KAl2H7 (space group P4/mmm)
functional: PBEsol
magnetic moment: 0.00 μB/formula unit